Simulation summary

compound & space group & method & bulk modulus [GPa] \\
\hline
LaBaON & Pmc21 & r2SCAN & 57 \\
Sn2AgCu2 & P-3m1 & PET-OMAD-S (machine-learned potential) & 79 \\